Simulation summary

formula	symmetry	case	method	remark	result
Cu1 F6 Y1	R3̄	-	PBEsol	doubtful	average electron effective mass 1.88 m0
C1 Hf3 Rh1	Cmcm	-	r²SCAN	-	n(Hf 5d) per atom summed over filled states 2.9; Hf 5d-band center vs. EF (occupied states) -2.40 eV; n(Rh 4d) per atom summed over filled states 8.3; Rh 4d-band center vs. EF (occupied states) -2.99 eV; n(C 2p) per atom summed over filled states 3.4; C 2p-band center vs. EF (occupied states) -3.29 eV
As2 K2 P1	Fmmm	-	r2SCAN+rVV10	-	B0 19 GPa
Cd2 Cl9 Cs3 Cu1	C2/m	-	r2SCAN+U+rVV10	-	formation energy from the elements -1.65 eV atom⁻¹
Bi1 Pu1 Rb2 Se4	P2/m	-	r2SCAN+rVV10	-	mh* along b 0.61 m0
Ti2AgAl3	Cmmm	+1.5% biaxial strain in the (010) plane, other dimensions held	PET-OMat-S (machine-learned potential)	without LO-TO splitting	highest-frequency Γ mode without LO–TO splitting 311 cm⁻¹
B2 Ba1 O13 S3	Pnma	-	r²SCAN	without LO-TO splitting	highest-frequency Γ mode without LO–TO splitting 1380 cm⁻¹
Sc3Zn11	Immm	-	r²SCAN	-	V/N 16.0 Å3/atom